First-principles data

Q: What does r2SCAN+rVV10 give for monoclinic thallium niobium bromide Tl2NbBr6 [P2_1/c]?
A: The volume of the conventional unit cell is 554.4 Å³ and the number of atoms in the cell is 18.

Task: estimate the WC result for Cs2HgGeSe4 [I-42m].
Answer: volume of the conventional unit cell (16 atoms) 506.5 Å³ and volume per atom 31.65 Å³

Q: What does HISS+SOC give for KInBr3 [R3]?
A: The volume of the conventional unit cell (hexagonal axes) is 1108 Å³ and the number of atoms in the cell is 30.

Task: estimate the GGA-PBE result for tetragonal Sr2IrO2S2 [I4/mmm].
Answer: volume of the conventional unit cell 252.8 Å³, number of atoms in the cell 14 and volume per atom 18.06 Å³

Task: estimate the GGA-PBE result for hcp cadmium [P6_3/mmc].
Answer: volume of the conventional unit cell (2 atoms) 45.79 Å³ and volume per atom 22.89 Å³

Q: What does LDA give for Li8TeSe3O16 [P2]?
A: The volume of the conventional unit cell (28 atoms) is 272.0 Å³ and the volume per atom is 9.714 Å³.

Q: What does r²SCAN give for tetragonal HoRh2B2C [I4/mmm] (remark: not the ground state)?
A: The volume of the conventional unit cell is 146.7 Å³, the number of formula units Z is 2 and the volume per atom is 12.23 Å³.

Task: estimate the MACE-MPA-0 (machine-learned potential) result for tetragonal Fe2SiGe [P4/mmm].
Answer: volume of the conventional unit cell 43.73 Å³, number of formula units Z 1 and volume per atom 10.93 Å³

Q: What does HSEsol give for Ta4GaC2P [P-6m2]?
A: The volume of the conventional unit cell (8 atoms) is 108.4 Å³.

Task: estimate the MACE-MPA-0 (machine-learned potential) result for SnGe [Fmmm].
Answer: volume of the conventional unit cell 381.8 Å³ and number of formula units Z 8

Q: What does GGA-PBE give for trigonal cadmium magnesium sulfide CdMgS2 [P3m1]?
A: The volume of the conventional unit cell is 98.22 Å³ and the number of formula units Z is 1.

Q: What does SevenNet-0 (machine-learned potential) give for CuAg2C3N3Se3 [Cm]?
A: The volume of the conventional unit cell (24 atoms) is 577.1 Å³ and the volume per atom is 24.05 Å³.

Q: What does r2SCAN+rVV10 give for orthorhombic Sr3B14F6 [Cmcm]?
A: The volume of the conventional unit cell (92 atoms) is 1001 Å³.

Q: What does r²SCAN give for Sr3GeO4 [Amm2]?
A: The volume of the conventional unit cell (Z = 2) is 261.8 Å³.

Q: What does HSE06+D3(BJ) give for monoclinic ZrTeSe4 [C2/m]?
A: The volume of the conventional unit cell (12 atoms) is 299.0 Å³.

Task: estimate the r²SCAN result for monoclinic rubidium cadmium beryllium fluoride RbCdBe2F8 [C2/m].
Answer: volume of the conventional unit cell (24 atoms) 310.6 Å³ and volume per atom 12.94 Å³